Simulation summary

crystal	symmetry	functional	result
PtNi$_{3}$Ti$_{2}$Si$_{2}$	Pm	PBE	conventional cell volume 105.5 Å³; number of atoms in the cell 8
MgNi$_{2}$O$_{4}$	Pmma	r2SCAN+U	conventional cell volume 139.3 Å³; number of formula units Z 2
Y$_{2}$SiO$_{4}$Se	Pbcm	HSE06	conventional cell volume (Z = 4) 448.6 Å³
B-type yttrium oxide	-	r²SCAN	conventional cell volume 412.8 Å³; number of formula units Z 6
Co$_{2}$Cu$_{3}$NiAl$_{6}$	Pm	r²SCAN	conventional cell volume 145.2 Å³; number of atoms in the cell 12
VRuCrPt	Pmmm	PBEsol	conventional cell volume (Z = 1) 52.36 Å³
La$_{4}$Sb$_{3}$Te	I4/mmm	r2SCAN+rVV10	conventional cell volume 552.0 Å³; number of formula units Z 2
magnesium silicon arsenide (MgSiAs$_{2}$)	Pna2$_{1}$	PET-OMAD-S (machine-learned potential)	conventional cell volume (Z = 4) 375.6 Å³
K$_{2}$PdAs$_{2}$	Cmcm	r2SCAN+rVV10	conventional cell volume (20 atoms) 548.4 Å³; volume per atom 27.42 Å³
YPt$_{2}$Pb	P6$_{3}$/mmc	r²SCAN	conventional cell volume 168.4 Å³; number of atoms in the cell 8
LiBa2AlS4	P21/m	r2SCAN+rVV10	conventional cell volume (Z = 2) 393.6 Å³
FeB-type manganese monoboride	Pnma	BLYP	conventional cell volume (Z = 4) 69.20 Å³
Pd$_{9}$Zn$_{2}$Sb	P4/mmm	r²SCAN	conventional cell volume 181.2 Å³; number of formula units Z 1
Sc$_{4}$Pd$_{3}$Ga	R$\bar{3}$m	r²SCAN	conventional cell volume (hexagonal axes) 434.9 Å³; number of atoms in the cell 24
LaZr$_{3}$	P4/mmm	PET-OMat-S (machine-learned potential)	conventional cell volume 103.4 Å³; number of formula units Z 1; volume per atom 25.85 Å³
C15 CaAl$_{2}$	Fd$\bar{3}$m	HSE06	conventional cell volume (24 atoms) 510.7 Å³
MgAl10O16	R3m	PET-OMAD-S (machine-learned potential)	conventional cell volume (hexagonal axes, 81 atoms) 759.8 Å³
cotunnite (lead chloride)	-	PET-OMat-S (machine-learned potential)	conventional cell volume (12 atoms) 338.8 Å³
CaCu$_{5}$	P6/mmm	r²SCAN	conventional cell volume (6 atoms) 88.98 Å³; volume per atom 14.83 Å³
CaZn3S4	P63/mmc	r²SCAN	conventional cell volume (16 atoms) 284.6 Å³
Ti$_{2}$Mo$_{5}$	R$\bar{3}$m	MACE-MPA-0 (machine-learned potential)	conventional cell volume (hexagonal axes, Z = 3) 332.9 Å³; volume per atom 15.85 Å³
MgTiIn$_{2}$	P4/mmm	r2SCAN+rVV10	conventional cell volume (4 atoms) 80.16 Å³; volume per atom 20.04 Å³
Mn$_{2}$CuAs$_{2}$O$_{8}$	P2$_{1}$/c	PBE+U	conventional cell volume (26 atoms) 351.0 Å³
Sr$_{3}$CoC$_{3}$P$_{2}$N	Pm	HSE06	conventional cell volume (Z = 2) 419.8 Å³; volume per atom 20.99 Å³
ScGe$_{2}$SbSe$_{5}$	P3m1	rev-vdW-DF2	conventional cell volume (9 atoms) 217.1 Å³
Bi$_{3}$SbTe$_{6}$	Cm	PET-OMAD-S+D3(BJ) (machine-learned potential)	conventional cell volume (20 atoms) 621.5 Å³
Li$_{5}$Ni$_{2}$Si$_{2}$	P$\bar{3}$m1	r²SCAN	conventional cell volume 115.4 Å³; number of atoms in the cell 9; volume per atom 12.82 Å³
silicon carbide (SiC)	Cm	RPBE+D3	conventional cell volume 127.3 Å³; number of atoms in the cell 12
Hf$_{3}$TiNi$_{4}$Ga$_{2}$Bi$_{2}$	C2	PBEsol	conventional cell volume 421.4 Å³; number of formula units Z 2
SrGa$_{4}$	I4/mmm	PBE	conventional cell volume 220.6 Å³; number of formula units Z 2
C$_{6}$H$_{8}$FeN$_{10}$O$_{2}$S$_{2}$	C2/c	r2SCAN+rVV10	conventional cell volume (Z = 4) 1389 Å³; volume per atom 11.97 Å³
YInTe$_{2}$	R$\bar{3}$m	PBEsol	conventional cell volume (hexagonal axes, 12 atoms) 382.8 Å³